Computed values

crystal, symmetry, method, result
Ba₂SrMg₂As₄, "C2/m, no. 12", DFT-PBEsol, unit cell volume (18 atoms) 497.2 Å³
rock-salt CdS, Fm-3m, SCAN+rVV10, unit cell volume (8 atoms) 160.9 Å³
Ta₂FeAl₃, "P6₃/mmc, no. 194", DFT-r2SCAN, unit cell volume (12 atoms) 177.7 Å³; volume per atom 14.81 Å³
Co₂ZrSi₂, "I4/mmm, no. 139", MACE-MPA-0 (machine-learned potential), unit cell volume (Z = 2) 135.8 Å³
Be₄SO₃, "Amm2, no. 38", DFT-r2SCAN, unit cell volume 142.2 Å³; number of formula units Z 2; volume per atom 8.887 Å³
elpasolite (K₂NaAlF₆), -, PET-MAD-S 1.6 (machine-learned potential), unit cell volume 527.7 Å³; number of atoms in the cell 40; volume per atom 13.19 Å³
Ta₆C₅, "C2/m, no. 12", DFT-r2SCAN, unit cell volume 264.4 Å³; number of atoms in the cell 22
RbZnBi, "P6₃/mmc, no. 194", DFT-r2SCAN, unit cell volume 217.0 Å³; number of formula units Z 2
BaLuAuSe₃, "Cmcm, no. 63", DFT-r2SCAN, unit cell volume (Z = 4) 631.9 Å³; volume per atom 26.33 Å³
RhPdZnGa, "F4̄3m, no. 216", DFT-r2SCAN, unit cell volume (Z = 4) 219.4 Å³
Cu₆Al₅, "Cmmm, no. 65", DFT-r2SCAN, unit cell volume 295.0 Å³; number of atoms in the cell 22; volume per atom 13.41 Å³
orthorhombic Ba₂In₂O₅, -, DFT-PBEsol, unit cell volume (36 atoms) 604.0 Å³; volume per atom 16.78 Å³